DFT results

Compound & Symmetry & Theory & Result \\
\hline
MgSO4·5H2O & P-1 & r2SCAN+rVV10 & elastic constant (C44) 17.9 GPa; elastic constant (C55) 17.4 GPa; elastic constant (C66) 19.3 GPa; elastic constant (C14) 2.8 GPa; elastic constant (C15) 8.1 GPa; elastic constant (C16) -13.2 GPa \\
FeYSi$_2$ & P2$_1$/m, no. 11 & r2SCAN & elastic constant (C46) -2.3 GPa \\
Zn$_3$PtPd$_2$ & P4/mmm, no. 123 & r2SCAN & elastic constant (C11) 278 GPa; elastic constant (C12) 101 GPa; elastic constant (C13) 147 GPa; elastic constant (C33) 206 GPa; elastic constant (C44) 87.6 GPa; elastic constant (C66) 60.3 GPa \\
Rh$_4$MgLa$_2$As$_3$ & P-4m2, no. 115 & r2SCAN & elastic constant (C11) 195 GPa; elastic constant (C12) 84.1 GPa; elastic constant (C13) 120 GPa; elastic constant (C33) 142 GPa; elastic constant (C44) 56.7 GPa; elastic constant (C66) 61.7 GPa \\
CuPtBa$_6$ & R-3, no. 148 & r2SCAN & elastic constant (C11) 22.4 GPa; elastic constant (C12) 6.9 GPa; elastic constant (C13) 7.0 GPa; elastic constant (C33) 27.4 GPa; elastic constant (C44) 6.5 GPa; elastic constant (C14) -1.5 GPa \\
Sc$_6$YS$_8$ & Fm-3m, no. 225 & r2SCAN & elastic constant (C11) 207 GPa; elastic constant (C12) 31.5 GPa; elastic constant (C44) 49.1 GPa \\
Mn$_5$Sr$_6$O$_{15}$ & R32, no. 155 & r2SCAN+U and HSE06 & elastic constant (C11) 186 GPa; elastic constant (C12) 68.8 GPa; elastic constant (C13) 53.8 GPa; elastic constant (C33) 286 GPa; elastic constant (C44) 37.6 GPa; elastic constant (C14) -4.5 GPa \\
Ga$_9$Co$_2$Ba & P6/mmm, no. 191 & r2SCAN & elastic constant (C11) 163 GPa; elastic constant (C12) 60.3 GPa; elastic constant (C13) 43.1 GPa; elastic constant (C33) 154 GPa; elastic constant (C44) 62.6 GPa \\
AlSiS$_3$ & P-31m, no. 162 & r2SCAN+rVV10 & elastic constant (C11) 174 GPa; elastic constant (C12) 42.8 GPa; elastic constant (C13) 6.7 GPa; elastic constant (C33) 33.1 GPa; elastic constant (C44) 4.6 GPa; elastic constant (C15) 2.3 GPa \\
Zr4PdAg & Cmmm & r2SCAN & elastic constant (C11) 159 GPa; elastic constant (C12) 104 GPa; elastic constant (C13) 92.3 GPa; elastic constant (C22) 152 GPa; elastic constant (C23) 103 GPa; elastic constant (C33) 158 GPa \\
PtNi$_2$Zr & Cmcm, no. 63 & r2SCAN & elastic constant (C44) 57.6 GPa; elastic constant (C55) 66.7 GPa; elastic constant (C66) 91.6 GPa \\
C$_{24}$H$_{18}$CuN$_2$O$_8$ & P-1, no. 2 & r2SCAN+rVV10 & elastic constant (C44) 5.9 GPa; elastic constant (C55) 4.6 GPa; elastic constant (C66) 4.1 GPa; elastic constant (C14) 0.5 GPa; elastic constant (C15) 0.1 GPa; elastic constant (C16) -0.4 GPa \\
KNaMnO2 & Cccm & r2SCAN+U & elastic constant (C44) 34.9 GPa; elastic constant (C55) 28.4 GPa; elastic constant (C66) 30.0 GPa \\
La2CuSbS6 & P21/c & r2SCAN & elastic constant (C46) 5.3 GPa \\
VGa$_2$MgO$_6$ & P1, no. 1 & r2SCAN+U & elastic constant (C11) 371 GPa; elastic constant (C12) 165 GPa; elastic constant (C13) 123 GPa; elastic constant (C22) 317 GPa; elastic constant (C23) 113 GPa; elastic constant (C33) 332 GPa \\
Ag$_4$Sc$_3$Ge$_2$Si$_2$ & Immm, no. 71 & r2SCAN & elastic constant (C11) 175 GPa; elastic constant (C12) 75.6 GPa; elastic constant (C13) 65.7 GPa; elastic constant (C22) 164 GPa; elastic constant (C23) 75.2 GPa; elastic constant (C33) 188 GPa \\
Al$_2$Fe$_{15}$Nd$_2$ & R-3m, no. 166 & r2SCAN & elastic constant (C11) 187 GPa; elastic constant (C12) 112 GPa; elastic constant (C13) 68.5 GPa; elastic constant (C33) 186 GPa; elastic constant (C44) 59.2 GPa; elastic constant (C14) 1.8 GPa \\
Sn$_5$Se$_6$ & C2/m, no. 12 & r2SCAN+rVV10 & elastic constant (C44) 33.7 GPa; elastic constant (C55) 32.0 GPa; elastic constant (C66) 20.9 GPa; elastic constant (C15) -15.2 GPa; elastic constant (C25) 12.1 GPa; elastic constant (C35) -4.4 GPa \\
Pt$_2$ScGe & Cmcm, no. 63 & r2SCAN & elastic constant (C11) 212 GPa; elastic constant (C12) 158 GPa; elastic constant (C13) 127 GPa; elastic constant (C22) 202 GPa; elastic constant (C23) 110 GPa; elastic constant (C33) 357 GPa \\
Ga$_2$Ba$_6$O & P2$_1$/c, no. 14 & r2SCAN & elastic constant (C46) -0.1 GPa \\
Mn$_8$TaTi$_3$ & P3m1, no. 156 & r2SCAN & elastic constant (C11) 232 GPa; elastic constant (C12) 15.8 GPa; elastic constant (C13) 22.7 GPa; elastic constant (C33) 247 GPa; elastic constant (C44) 94.3 GPa; elastic constant (C14) -0.3 GPa \\
AgO$_4$F & C2/m, no. 12 & r2SCAN+rVV10 & elastic constant (C11) 25.4 GPa; elastic constant (C12) 12.4 GPa; elastic constant (C13) 12.5 GPa; elastic constant (C22) 27.4 GPa; elastic constant (C23) 3.3 GPa; elastic constant (C33) 160 GPa \\
Cu$_2$BaF$_8$ & C2, no. 5 & r2SCAN & elastic constant (C44) 25.5 GPa; elastic constant (C55) 25.4 GPa; elastic constant (C66) 10.6 GPa; elastic constant (C15) 10.1 GPa; elastic constant (C25) 5.2 GPa; elastic constant (C35) 10.0 GPa \\
Fe$_7$H$_4$P$_6$O$_{24}$ & P-1, no. 2 & r2SCAN+U & elastic constant (C11) 182 GPa; elastic constant (C12) 65.5 GPa; elastic constant (C13) 49.9 GPa; elastic constant (C22) 178 GPa; elastic constant (C23) 80.0 GPa; elastic constant (C33) 145 GPa \\